| Formula | Symmetry | Functional | Unit cell volume [Å³] | Number of formula units Z |
|---|---|---|---|---|
| Fe4Ni3 | P-1 | r²SCAN | 158.2 | 2 |